crystal, space group, system, method, remark, result, experimental value
Ag2SnTe2Se, Cmc21, interstitial hydrogen (H_i), r2SCAN+rVV10 with HSE06 band edges, further charges may be stable, transition level ε(+/-) measured from the VBM 0.52 eV; transition level ε(+/-) measured down from the CBM 0.01 eV, -
Fe3(AsO4)2(O2)4, P1, -, r2SCAN+U shifted to the HSE06 gap, -, n_∞ 1.79; high-frequency relative permittivity 3.22; real refractive index (589 nm) 1.85; zero-frequency electronic birefringence Δn(0) 0.058; Δn at 589 nm 0.075; V-number 16, -
ordered YAs0.5Sb0.5, -, "(11-20)-oriented film, thickness ≈ 8 Å, indices referred to the ordered cell", DFT-r2SCAN, doubtful: the gap is so narrow that the bands may be crossed or inverted, computed energy band gap 0.11 eV, -
Si3CSn2, Cm, "neutral silicon monovacancy (V_Si) (site 3 of 3), 36 atoms per supercell", MS-B86bl, -, mean density of states in a window of roughly ±0.4 eV centred on E_F 0.195 states/eV per atom, -
Cu3WTe4, P-43m, -, r2SCAN+rVV10, -, electron occupation of the 3d subshell per copper atom 9.7; centroid of the occupied Cu 3d PDOS (E_F = 0) -3.80 eV; electron occupation of the 5d subshell per tungsten atom 5.2; centroid of the occupied W 5d PDOS (E_F = 0) -3.60 eV; electron occupation of the 5s subshell per tellurium atom 1.8; centroid of the occupied Te 5s PDOS (E_F = 0) -12.54 eV, -
Ca5Al2P6, Pbam, "phosphorus monovacancy (V_P), Wyck. 4h, x/a = 0.01, y/b = 0.41, z/c = 0.5", r2SCAN with HSE06 band edges, further charges may be stable, number of unpaired spins in charge state +1 0.00; number of unpaired spins in charge state 0 1; number of unpaired spins in charge state -1 0.00, -
LiTe2S, Cm, -, DFT-PBEsol, -, ΔE_f -0.32 eV atom⁻¹, -
epsilon-Bi2O3, Pccn, -, r2SCAN+rVV10, -, mass density 8.93 g/cc; cohesive energy 4.06 eV atom⁻¹, "Bi2O3 (P21/c): cohesive energy = 1735.6 kJ/mol (298.15 K, enthalpy of atomisation at 298 K); Bi2O3 (α (bismite), P21/c): density = 9.371 g/cm³ (X-ray)"
Mg6Co4ZnCdSi4, Cm, -, SevenNet-l3i5 (machine-learned potential), -, bulk modulus 97 GPa, -
SnBr2, C2/m, -1.5% uniaxial strain along [100], r2SCAN+rVV10, -, V/N 31.1 Å³ per atom, -
YTaN2O (110) surface, Pmc21, slab thickness = 6.3 Å, DFT-PBEsol, -, surface energy σ 1.39 J/m2, -
Gd2SnH2, I4/mmm, -, DFT-r2SCAN, -, magnetic moment per atom 0.00 Bohr magnetons per atom, -
delafossite PtCoO2(0001)/cubic GaP(111)B stack, -, -, r2SCAN+rVV10, -, shortest distance across the interface 2.25 Å; dipole-induced potential shift at the interface -0.581 eV, -
Zr (10-12) surface, P63/mmc, Zr termination above 2 Zr, DFT-r2SCAN, -, vacuum work function 3.96 eV, "Zr (α, P63/mmc): work function = 4.05 eV"
La3Rh6Sb2, Im-3m, -, DFT-r2SCAN, -, distance between the nearest rhodium and antimony atoms 2.76 Å; distance between the nearest lanthanum and rhodium atoms 2.87 Å, -
Ba3Pt7Al2, R-3m, -, DFT-r2SCAN, -, electronic DOS at the Fermi energy 0.37 per eV per atom, -
LiSrPuBr6, P-31c, -, DFT-HSE06, -, computed minimum direct energy gap 3.46 eV, -
Nb14FePt, P4/mmm, -, DFT-r2SCAN, -, plasma frequency 5.73 eV; square root of the mean-square Fermi velocity 5.51 ×10⁵ m/s; bulk resistivity × electron mean free path 8.81 ×10⁻¹⁶ Ω m²; minimum plasma frequency 5.69 eV; max. plasma freq. 5.75 eV; electrical resistivity times electron mean free path (ρ·λ) for transport along the best axis 8.69 ×10⁻¹⁶ Ω m², -
LuSI, Pmmn, -, r2SCAN+rVV10, -, absolute value of the nuclear quadrupole coupling constant of sulfur 1.10 MHz; highest zero-field quadrupole resonance frequency of the S nuclei 0.594 MHz; V_zz(I) -13.6 ×10²¹ V/m²; quadrupole asymmetry parameter for iodine 0.08; absolute value of the nuclear quadrupole coupling constant of iodine 226 MHz; highest zero-field quadrupole resonance frequency of the I nuclei 67.7 MHz, -
hexagonal WSe2(0001)/orthorhombic FeSe2(001) stack, -, -, r2SCAN+rVV10, -, work of separation 0.340 J/m2; shortest distance across the interface 3.35 Å; dipole-induced potential shift at the interface -0.108 eV, -
AgAuS, P21/m, holes, HSE06 + SOC, -, Seebeck coefficient at 900 K and a carrier concentration of 1e+18 cm⁻³ 402 μV K⁻¹; Seebeck coefficient at 900 K and a carrier concentration of 1e+19 cm⁻³ 408 μV K⁻¹; Seebeck coefficient at 900 K and a carrier concentration of 1e+20 cm⁻³ 223 μV K⁻¹; Seebeck coefficient at 900 K and a carrier concentration of 1e+21 cm⁻³ 89 μV K⁻¹, -
V6Ge2B, P-62m, -, DFT-r2SCAN, -, electron occupation of the 2p subshell per boron atom 2.7; centroid of the occupied B 2p PDOS (E_F = 0) -3.41 eV, -
TaMn3, Fm-3m, -, DFT-r2SCAN, -, bulk modulus 106 GPa, -
Ti3Pd5, Ibam, -, DFT-r2SCAN, -, L* value 77; CIELAB a* -1; b* 1; C* (CIELAB color) 1, -